Simulation summary

[MACE-MPA-0 (machine-learned potential)] BaLaCd₂Sn₂ [P3̄m1, trigonal]: cell volume V (6 atoms) = 187.9 Å³
[PBE] YLuO3 [R-3c]: unit cell volume (hexagonal axes) = 420.8 Å³, number of formula units Z = 6
[r2SCAN] Co₂CdGe₂ [C2/m, monoclinic]: volume of the conventional unit cell = 148.3 Å³, number of atoms in the cell = 10
[rev-vdW-DF2] hcp Tl: unit cell volume = 60.12 Å³, number of atoms in the cell = 2